First-principles data

r2SCAN+U gives rhombohedral F6NiPt (R-3, no. 148) a hole effective mass in the ab plane of 4.9 m_e and a hole effective mass along [001] of 3.3 m_e.
r2SCAN+rVV10 predicts that rhombohedral BiSb3Te6 (R3m, no. 160) has a hole effective mass in the ab plane of 0.13 m_e and a hole effective mass along [001] of 0.35 m_e.
r2SCAN+rVV10 gives monoclinic F4GaIn (C2/c, no. 15) a m_h* (∥ b) of 1.8 m_e, a m* of holes at 20° from the normal to (001) of 1.9 m_e and a m_h* (20° from a) of 4.4 m_e.
r2SCAN predicts that tetragonal AgBi2NaS4 (I-4m2, no. 119) has a hole effective mass in the ab plane of 0.41 m_e and a hole effective mass along [001] of 5.8 m_e.
r2SCAN+rVV10 gives monoclinic F8ORe2 (C2/m, no. 12) a hole effective mass along [001] of 0.86 m_e.
r2SCAN+rVV10 gives tetragonal Rb10SSe4 (I4/m, no. 87) a hole effective mass in the ab plane of 6.7 m_e and a hole effective mass along [001] of 5.4 m_e.
r2SCAN predicts that tetragonal Ba3Br2Gd2O5 (I4/mmm, no. 139) has a hole effective mass in the ab plane of 1.1 m_e.
r2SCAN gives monoclinic Li3O4Ta (C2/m, no. 12) a m_h* (∥ b) of 0.77 m_e, a hole effective mass along a direction 22° from [101] of 1.7 m_e and a hole effective mass along a direction 13° from [10−1] of 15 m_e.
r2SCAN+rVV10 predicts that Tm2Te5O13 (P-1) has a hole effective mass along a direction 9° from [101] of 1.2 m_e, a hole effective mass m_h* at 9° from the b* axis of 3.8 m_e and a hole effective mass along a direction 23° from [10−1] of 5.6 m_e.
r2SCAN+rVV10 gives FrPmSe2 (R-3m) a hole effective mass in the ab plane of 0.60 m_e and a hole effective mass along [001] of 4.0 m_e.
r2SCAN gives Ac2Be2SiO7 (P-421m) a hole effective mass in the ab plane of 2.4 m_e and a hole effective mass along [001] of 2.5 m_e.
r2SCAN+U predicts that rhombohedral B2Cs2O6U (R-3m, no. 166) has a hole effective mass in the ab plane of 6.1 m_e.
r2SCAN+U gives monoclinic BiMnO3 (P21/c, no. 14) a hole effective mass along a direction 12° from [10−1] of 0.78 m_e, a hole effective mass along a direction 14° from [101] of 1.6 m_e and a m_h* (∥ b) of 1.9 m_e.
r2SCAN+rVV10 predicts that triclinic C11H16ClN3O6S2 (P-1, no. 2) has an effective mass of holes in the [1−10] direction of 6.8 m_e.
r2SCAN+rVV10 gives Rb4Sm3NpS8 (R-3m) a hole effective mass in the ab plane of 1.5 m_e and a hole effective mass along [001] of 27 m_e.
r2SCAN+rVV10 gives rhombohedral AlCdSSb (R3m, no. 160) a hole effective mass in the ab plane of 0.31 m_e and a hole effective mass along [001] of 2.4 m_e.
r2SCAN+rVV10 predicts that orthorhombic Br5PbRbTl2 (Immm, no. 71) has an a-axis hole effective mass of 0.24 m_e, a hole effective mass along [001] of 0.60 m_e and a m_h* (∥ b) of 2.3 m_e.
r2SCAN+rVV10 predicts that rhombohedral Cl6Cu2Re (R-3, no. 148) has a hole effective mass in the ab plane of 3.0 m_e and a hole effective mass along [001] of 15 m_e.
r2SCAN+U gives tetragonal CaMg14NiO16 (P4/mmm, no. 123) a hole effective mass in the ab plane of 7.3 m_e and a hole effective mass along [001] of 23 m_e.
r2SCAN+U+rVV10 predicts that monoclinic Cl6TiU (C2/m, no. 12) has an effective mass of holes in the [101] direction of 0.57 m_e.
r2SCAN predicts that K3ScMo3O12 (Pca21) has a hole effective mass along [001] of 15 m_e, a m_h* (∥ b) of 17 m_e and an a-axis hole effective mass of 43 m_e.
r2SCAN+rVV10 gives monoclinic BrCl2LiSr (P21/m, no. 11) a m_h* (∥ b) of 2.3 m_e, a hole effective mass along a direction 5° from [10−1] of 2.7 m_e and a hole effective mass along a direction 5° from [101] of 5.9 m_e.
r2SCAN gives rhombohedral Li6O6RbSb (R-3m, no. 166) a hole effective mass in the ab plane of 1.4 m_e and a hole effective mass along [001] of 4.6 m_e.
r2SCAN predicts that BaTiP2S8 (P-3) has a hole effective mass in the ab plane of 1.0 m_e and a hole effective mass along [001] of 1.8 m_e.
r2SCAN gives BaAg2SnS4 (I222) a m_h* (∥ b) of 0.39 m_e, an a-axis hole effective mass of 0.44 m_e and a hole effective mass along [001] of 0.82 m_e.
r2SCAN+U gives triclinic Ag2Cl6LiMn (P1, no. 1) a hole effective mass along a direction 8° from [1−10] of 1.9 m_e, a hole effective mass along a direction 8° from [110] of 10 m_e and a m* of holes at 3° from the normal to (001) of 18 m_e.
r2SCAN+rVV10 gives rhombohedral Br2H2Th (R-3m, no. 166) a hole effective mass in the ab plane of 2.2 m_e and a hole effective mass along [001] of 1.4 m_e.
r2SCAN gives tetragonal Bi4Hf2Ni4Zr (I-42m, no. 121) a hole effective mass in the ab plane of 0.43 m_e and a hole effective mass along [001] of 13 m_e.
r2SCAN+U+rVV10 predicts that monoclinic CsGeI6Ti (C2, no. 5) has a m_h* (4° from a) of 0.96 m_e, a m* of holes at 4° from the normal to (001) of 3.8 m_e and a m_h* (∥ b) of 5.1 m_e.
r2SCAN gives monoclinic GdNaS4Si (P21, no. 4) a m_h* (∥ b) of 1.2 m_e, a hole effective mass along a direction 12° from [10−1] of 1.6 m_e and an effective mass of holes in the [101] direction of 12 m_e.
r2SCAN+rVV10 gives monoclinic C8H2O3Cl2 (C2/c, no. 15) a hole effective mass along [001] of 2.0 m_e and a m_h* (∥ b) of 18 m_e.
r2SCAN+rVV10 predicts that monoclinic Ce2Cs2Se6Sn (C2/m, no. 12) has an a-axis hole effective mass of 3.5 m_e and a m_h* (∥ b) of 4.0 m_e.